DFT results

Q: What does PBE give for GaIn3N4 (space group P3m1)?
A: The volume of the unit cell is 120.2 Å³ and the number of formula units Z is 1.

Q: What does r2SCAN+SOC give for Hf2ZrTaN4 (space group Pmm2)?
A: The volume of the unit cell (Z = 1) is 91.28 Å³ and the volume per atom is 11.41 Å³.

Task: estimate the r2SCAN result for Ba3CaGeN4 (space group P21/c).
Answer: unit cell volume 714.6 Å³ and number of formula units Z 4

Task: estimate the HSE06 result for cubic perovskite SrSiO3.
Answer: unit cell volume (5 atoms) 48.60 Å³

Task: estimate the r2SCAN result for LiZrIrSi (space group F-43m).
Answer: conventional cell volume (16 atoms) 236.4 Å³

Q: What does AM05 give for W (space group Im-3m)?
A: The unit-cell volume is 31.18 Å³, the number of atoms in the cell is 2 and the volume per atom is 15.59 Å³.

Q: What does r2SCAN+rVV10 give for BaHfTe2 (space group P63/mmc)?
A: The unit cell volume is 245.1 Å³ and the number of atoms in the cell is 8.

Task: estimate the PBEsol result for CoZn13 (space group C2/m).
Answer: cell volume 381.8 Å³, number of formula units Z 2 and volume per atom 13.63 Å³

Task: estimate the SevenNet-l3i5 (machine-learned potential) result for TaHfC (space group P-1).
Answer: cell volume V (6 atoms) 91.22 Å³

Q: What does PET-OMat-S (machine-learned potential) give for NbTaCN (space group P31m)?
A: The volume of the unit cell is 143.7 Å³ and the number of formula units Z is 3.

Q: What does PBE give for Pd6MoSi6 (space group P6/mmm)?
A: The unit cell volume (13 atoms) is 195.2 Å³ and the volume per atom is 15.02 Å³.

Task: estimate the r2SCAN result for RhCu7 (space group P4/mmm).
Answer: volume of the conventional unit cell 94.32 Å³, number of formula units Z 1 and volume per atom 11.79 Å³

Task: estimate the r2SCAN result for HfZr7Si10Se2 (space group Amm2).
Answer: volume of the unit cell (40 atoms) 704.4 Å³

Task: estimate the r2SCAN+rVV10 result for ordered Ca0.8Ba0.2Te (space group I4/mmm).
Answer: conventional cell volume 690.3 Å³ and number of atoms in the cell 20

Task: estimate the PBEsol result for Ti2WNi (space group Immm).
Answer: conventional cell volume (Z = 2) 113.7 Å³

Task: estimate the PET-MAD-S 1.6 (machine-learned potential) result for MgCu2F8 (space group I422).
Answer: cell volume V (22 atoms) 250.1 Å³ and volume per atom 11.37 Å³

Task: estimate the PBE result for MgGa2O4 (space group R3m).
Answer: unit cell volume (hexagonal axes, 42 atoms) 455.7 Å³

Q: What does r2SCAN give for Ga2AlPAs2 (space group I-4m2)?
A: The unit cell volume (Z = 2) is 263.1 Å³.

Task: estimate the r2SCAN result for Sb2O5 (space group Cmcm).
Answer: volume of the unit cell 384.2 Å³, number of atoms in the cell 28 and volume per atom 13.72 Å³

Task: estimate the r2SCAN result for CaLa4Y3S8 (space group R-3m).
Answer: conventional cell volume (hexagonal axes) 1125 Å³ and number of formula units Z 3

Task: estimate the vdW-DF2 result for Ge2LaNbO6 (space group R3) (remark: doubtful: it relaxed to a cell whose proportions differ from the given one's by over 8%).
Answer: unit-cell volume (hexagonal axes) 480.9 Å³, number of formula units Z 3 and volume per atom 16.03 Å³

Q: What does r2SCAN give for ZrGa (space group Pnma)?
A: The cell volume is 153.8 Å³, the number of formula units Z is 4 and the volume per atom is 19.23 Å³.

Q: What does HSE06 give for RbNa2As (space group Fm-3m)?
A: The cell volume V (Z = 4) is 425.7 Å³.

Task: estimate the PBEsol result for Li2CdSnSeSTe2 (space group Cm).
Answer: unit cell volume (16 atoms) 440.4 Å³